Ru2CoNiGe4 (Cm) / vdW-DF-cx / density of states within about 0.2 eV of the Fermi energy: 0.490 states/eV per atom
chalcopyrite Ga0.5Al0.5As / HSE06 / theoretical min. direct gap: 2.111 eV
BiMnGeO5 (C2/c) / r²SCAN+U / hull distance: 16 meV per atom / mass density: 6.87 g/cc / heat of formation with spin-orbit effects included: -1.740 eV atom⁻¹
NaBeAs (P-6m2) / MACE-MPA-0 (machine-learned potential) / min. optical phonon freq. at Γ (imag. as negative): 130.3 1/cm